crystal, space group, method, unit-cell volume [Å³], number of atoms in the cell
Sr2Mn2NiAs3, P63/mmc, r²SCAN, 358.2, 16